Calculated properties

Compound	Symmetry	Method	Remark	Result	experiment
orthorhombic Mo$_{3}$Gd$_{2}$O$_{12}$	-	r2SCAN shifted to the HSE06 gap	-	refractive index at 589 nm (along a) 1.96; refractive index at 589 nm (along b) 1.96; refractive index at 589 nm (along c) 1.99	refractive index 1.848 (orthorhombic, class mm2, single crystal, at 633 nm, in the basal plane, 300 K), refractive index 1.9342 (orthorhombic, single crystal, at 457.9 nm, greatest principal value)
Na2PaTe3	C2/m	r2SCAN+rVV10 shifted to the HSE06 gap	-	refractive index at 589 nm (perpendicular to the ab plane) 2.47; refractive index at 589 nm (along b) 2.61; refractive index at 589 nm (along a) 2.61	-
TcBaLi$_{3}$N$_{3}$	R$\bar{3}$, no. 148	r2SCAN shifted to the HSE06 gap	-	refractive index at 589 nm (across c) 3.01; refractive index at 589 nm (along c) 3.05	-
CrPO$_{4}$	Pnma, no. 62	r2SCAN+U shifted to the HSE06 gap	-	refractive index at 589 nm (along a) 1.87; refractive index at 589 nm (along b) 1.92; refractive index at 589 nm (along c) 1.86	-
YbFr$_{2}$Cl$_{4}$	I4/mmm, no. 139	r2SCAN+rVV10 shifted to the HSE06 gap	-	refractive index at 589 nm (across c) 1.71; refractive index at 589 nm (along c) 1.70	-
Sn$_{3}$GeSe$_{4}$	Pm, no. 6	r2SCAN+rVV10 shifted to the HSE06 gap	-	refractive index at 589 nm (at 11° from a) 4.72; refractive index at 589 nm (along b) 5.29; refractive index at 589 nm (at 11° from c) 5.53	-
PdMgLiF$_{6}$	P4$_{2}$nm, no. 102	r2SCAN shifted to the HSE06 gap	-	refractive index at 589 nm (across c) 1.64; refractive index at 589 nm (along c) 1.69	-
UMgNa$_{2}$S$_{4}$	P2/m, no. 10	r2SCAN shifted to the HSE06 gap	-	refractive index at 589 nm (at 37° from c) 2.13; refractive index at 589 nm (at 18° from a) 2.28; refractive index at 589 nm (along b) 2.47	-
GaSrH$_{5}$	Pnma, no. 62	r2SCAN shifted to the HSE06 gap	-	refractive index at 589 nm (along a) 1.90; refractive index at 589 nm (along b) 1.94; refractive index at 589 nm (along c) 1.94	-
Tl2IBr3	Ibam	r2SCAN+rVV10 shifted to the HSE06 gap	-	refractive index at 589 nm (along a) 2.05; refractive index at 589 nm (along b) 3.14; refractive index at 589 nm (along c) 2.10	-
C5H11N3S	P21/c	r2SCAN+rVV10 shifted to the HSE06 gap	-	refractive index at 589 nm (nearly perpendicular to the bc plane) 1.59; refractive index at 589 nm (at 3° from c) 1.84; refractive index at 589 nm (along b) 1.99	-
V$_{2}$PtCaO$_{8}$	P$\bar{3}$m1, no. 164	r2SCAN shifted to the HSE06 gap	-	refractive index at 589 nm (across c) 2.27; refractive index at 589 nm (along c) 2.24	-
PbHgMn2Cl8	P2/m	r2SCAN+U+rVV10 shifted to the HSE06 gap	-	refractive index at 589 nm (at 43° from c) 2.03; refractive index at 589 nm (along b) 2.04; refractive index at 589 nm (at 44° from a) 2.06	-
CoV$_{2}$O$_{10}$P$_{2}$	P2$_{1}$/c, no. 14	r2SCAN+U shifted to the HSE06 gap	-	refractive index at 589 nm (along b) 1.86; refractive index at 589 nm (at 16° from a) 1.87; refractive index at 589 nm (at 16° from c) 2.12	-
IrMg$_{3}$O$_{6}$	R$\bar{3}$, no. 148	r²SCAN	-	refractive index at 589 nm 1.653; refractive index at 193 nm 2.062	-
PaAgSrS$_{4}$	Imma, no. 74	r2SCAN+rVV10 shifted to the HSE06 gap	-	refractive index at 589 nm (along a) 3.41; refractive index at 589 nm (along b) 2.84; refractive index at 589 nm (along c) 3.16	-
NaEuSe$_{2}$O$_{8}$	P$\bar{1}$, no. 2	r2SCAN shifted to the HSE06 gap	-	refractive index at 589 nm (at 24° from b) 1.78; refractive index at 589 nm (at 53° from c) 1.80; refractive index at 589 nm (at 40° from a) 1.86	-
CuBiS$_{2}$	Pm, no. 6	r2SCAN shifted to the HSE06 gap	-	refractive index at 589 nm (at 44° from a) 4.08; refractive index at 589 nm (along b) 4.13; refractive index at 589 nm (at 29° from c) 4.67	-
Ca2TaN3	Cmce	r2SCAN shifted to the HSE06 gap	-	refractive index at 589 nm (along a) 2.47; refractive index at 589 nm (along b) 2.49; refractive index at 589 nm (along c) 2.54	-
kotoite-type Ni$_{3}$B$_{2}$O$_{6}$	-	r2SCAN+U shifted to the HSE06 gap	-	refractive index at 589 nm (along a) 1.91; refractive index at 589 nm (along b) 1.88; refractive index at 589 nm (along c) 1.88	-
ZrCu$_{2}$Bi$_{2}$O$_{4}$Se$_{2}$	I4/mmm, no. 139	r2SCAN shifted to the HSE06 gap+SOC	-	refractive index at 589 nm (across c) 3.24; refractive index at 589 nm (along c) 4.06	-
Ga$_{2}$BaGeS$_{6}$	C2/c, no. 15	r2SCAN+rVV10 shifted to the HSE06 gap	-	refractive index at 589 nm (along b) 2.30; refractive index at 589 nm (at 40° from c) 2.34; refractive index at 589 nm (at 17° from a) 2.37	-
GaNaO$_{2}$	R$\bar{3}$m, no. 166	r2SCAN shifted to the HSE06 gap	-	refractive index at 589 nm (across c) 1.83; refractive index at 589 nm (along c) 1.75	-
Au$_{8}$Cs$_{2}$Rb$_{2}$As$_{3}$P	C222, no. 21	PBEsol	doubtful	refractive index at 589 nm 2.809	-